First-principles data

Compound	Space group	Functional	Result
KRbCdZn₂Se₄	Cm	DFT (r2SCAN)	unit cell volume 482.4 Å³; number of atoms in the cell 18
Li₅Pd₈Pb₃	Pm3̄m	r2SCAN+rVV10	unit cell volume 247.2 Å³; number of atoms in the cell 16
Ba₂AgNiSb₂	P6̄m2	DFT (r2SCAN)	unit cell volume 181.1 Å³; number of formula units Z 1
hcp lithium metal	-	DFT-PBE	unit cell volume 39.58 Å³; number of atoms in the cell 2
NbWB₂	Amm2	DFT (r2SCAN)	unit cell volume (Z = 2) 86.67 Å³
β-MoB	Cmcm	DFT (LDA)	unit cell volume 80.00 Å³; number of formula units Z 4
MgBeCl₄	Cmcm	r2SCAN+rVV10	unit cell volume (Z = 4) 488.4 Å³; volume per atom 20.35 Å³
indium(I) chloride	Fm3̄m	PET-OMat-S (machine-learned potential)	unit cell volume 270.3 Å³; number of atoms in the cell 8
LiBiS2	Fd-3m	r2SCAN+rVV10	unit cell volume (Z = 16) 1361 Å³
CaTi₄O₉	I4̄	DFT (r2SCAN)	unit cell volume (28 atoms) 315.8 Å³
hexagonal close-packed aluminum	-	EAM (force field)	unit cell volume 33.97 Å³; number of atoms in the cell 2; volume per atom 16.98 Å³
CdBiO2I	I4mm	SOGGA11	unit cell volume (Z = 2) 202.1 Å³; volume per atom 20.21 Å³
Li₂SrCr₂Se₅	P6₃/mmc	DFT (r2SCAN)	unit cell volume 445.8 Å³; number of atoms in the cell 20; volume per atom 22.29 Å³
Sr₃Ir₂Ga₄	C2/m	DFT (r2SCAN)	unit cell volume 426.7 Å³; number of formula units Z 2; volume per atom 23.70 Å³
Si₂H(OH)	Cm	DFT-PBE	unit cell volume 172.7 Å³; number of atoms in the cell 10; volume per atom 17.27 Å³
MgHf₆In	P4/mmm	DFT (r2SCAN)	unit cell volume 172.2 Å³; number of atoms in the cell 8